TM gives KTlZn2F6 (Fm-3m) a volume of 13.7 Å³ per atom.